DFT results

Within r2SCAN + SOC, L12 Fe3Ga (space group Pm-3m, no. 221) is found to have a Fe orbital moment for magnetization along the a axis of 0.045 Bohr magnetons.